Simulation summary

[r2SCAN] ReNaBr₆ in #12: Curie temp. = 171 K, molecular-field ordering temperature = 238 K, Weiss constant θ = 238 K, spin-wave bandwidth = 110 meV